First-principles data

At the DFT (r2SCAN) level, Mo4Ir3Rh (I4/mmm, #139) shows a density of 15.03 g/cm³, a mean distance to the nearest neighbour of 2.746 Å, a lattice constant a of 5.492 Å, a lattice constant c of 7.791 Å, a mean distance from Ir to its 12 nearest neighbours of 2.749 Å and a mean distance from Rh to its 12 nearest neighbours of 2.749 Å.